DFT results

Sr2LaZn9 in R-3m
functional: r²SCAN
shear modulus: 21.7 GPa
Young's modulus: 57.7 GPa
Poisson ratio: 0.33
density: 6.26 g/cm³
hydrostatic bulk modulus: 57.0 GPa
universal anisotropy index: 0.60

PbCu2O2 in C2/c
functional: r²SCAN
shear modulus: 19.6 GPa
Young's modulus: 52.8 GPa
Poisson ratio: 0.35
density: 8.09 g/cm³
hydrostatic bulk modulus: 53.1 GPa
universal anisotropy index: 0.73

PdAg2S in Cmcm
functional: r²SCAN
shear modulus: 15.3 GPa
Young's modulus: 43.4 GPa
Poisson ratio: 0.41
density: 8.46 g/cm³
hydrostatic bulk modulus: 78.4 GPa
universal anisotropy index: 1.0

boron subarsenide (B6As)
functional: r2SCAN+rVV10
shear modulus: 184 GPa
Young's modulus: 419 GPa

Fe7CoAlSn in R3m
functional: r²SCAN
shear modulus: 55 GPa
Young's modulus: 146 GPa

Ag2CuCoO4 in P2/m
functional: r2SCAN+U
shear modulus: 50.0 GPa
Young's modulus: 137 GPa
Poisson ratio: 0.37
density: 7.40 g/cm³
hydrostatic bulk modulus: 165 GPa
universal anisotropy index: 6.1

AgAsS2 in C2/c
functional: r²SCAN
shear modulus: 10.1 GPa
Young's modulus: 26.5 GPa
Poisson ratio: 0.31
density: 4.50 g/cm³
hydrostatic bulk modulus: 20.9 GPa
universal anisotropy index: 2.4
expt.: AgAsS2 (smithite, C2/c): density 4.88 g/cm³ (directly measured on mineral)

Ti3GaC in Pm-3m
functional: r²SCAN
shear modulus: 106 GPa
Young's modulus: 261 GPa
Poisson ratio: 0.24
density: 5.25 g/cm³
hydrostatic bulk modulus: 164 GPa
universal anisotropy index: 0.25